Computed values

r2SCAN+rVV10 gives La3AsS3 (R3c) a unit cell volume (hexagonal axes) of 1032 Å³, a number of formula units Z of 6 and a volume per atom of 24.58 Å³.

r2SCAN+rVV10 gives NbPo2 (R3m) a unit cell volume (hexagonal axes, Z = 3) of 271.6 Å³.

HSE predicts that KAgCrO4 (I-4) has a unit cell volume of 291.8 Å³ and a number of formula units Z of 2.

r²SCAN predicts that InGaGeS (I2_12_12_1) has a unit cell volume of 396.8 Å³ and a number of atoms in the cell of 16.

r2SCAN+D3(BJ) predicts that bcc In has a unit cell volume (2 atoms) of 51.81 Å³.

r²SCAN predicts that MgGaAlO4 (P4_122) has a unit cell volume (Z = 4) of 276.9 Å³.

GGA-PBE predicts that NaB3O5 (C2) has a unit cell volume (Z = 2) of 191.9 Å³.

GGA-PBE predicts that In2Ga2As3Sb (Amm2) has a unit cell volume of 452.1 Å³ and a number of formula units Z of 2.

optB86b-vdW predicts that TaTe3 (P21/m) has a unit cell volume of 221.3 Å³ and a number of atoms in the cell of 8.

vdW-DF-C09 predicts that hexagonal close-packed Al has a unit cell volume (2 atoms) of 33.08 Å³.

PBE+U predicts that Mg2Cr3FeO8 (C2/m) has a unit cell volume of 305.5 Å³ and a number of atoms in the cell of 28.

HSE gives Zn3Zr2TiN6 (C2/m) a unit cell volume (24 atoms) of 259.9 Å³ and a volume per atom of 10.83 Å³.